[r2SCAN+rVV10 with HSE06 band edges] In2TeSe2 (space group No. 109), vacant In site, in the growth that favours it most: defect formation energy at mid-gap = 1.77 eV
[r2SCAN+rVV10 with HSE06 band edges] Ga2AlSb3 (space group I-4m2), Sb on Ga's site, in the growth that favours it most: defect formation energy at mid-gap = 1.54 eV
[r2SCAN+rVV10 with HSE06 band edges] MgZnSe2 (space group No. 26), Zn-on-Se antisite defect, site 2b at 0.5 0.34 0.87, in the growth that favours it most (remark: further charges may be stable): defect formation energy at mid-gap = 2.93 eV
[r2SCAN+rVV10 with HSE06 band edges] C18H6F6N2O4 (space group No. 14), substitutional S on the F site, site 4e at 0.33 0.02 0.72, in equilibrium with the phases into which the crystal would decompose (remark: further charges may be stable): defect formation energy at mid-gap = 1.81 eV
[r2SCAN with HSE06 band edges] BaSi6N8 (space group No. 44), vacant Si site, site 4d at 0 0.37 0.48, in the growth that favours it most: defect formation energy at mid-gap = 6.53 eV
[r2SCAN with HSE06 band edges] Mg2HgZnS4 (space group No. 121), vacant Mg site, in the growth that favours it most (remark: further charges may be stable): defect formation energy at mid-gap = 2.08 eV
[r2SCAN with HSE06 band edges] CaZrV2O8 (space group I-4m2), O vacancy, site 8i at 0.32 0 0.06, in the growth that favours it most (remark: further charges may be stable): defect formation energy at mid-gap = 0.22 eV
[r2SCAN with HSE06 band edges] CaLaGa3S7 (space group No. 4), substitutional Y on the Ca site, in the growth that favours it most: defect formation energy at mid-gap = 0.07 eV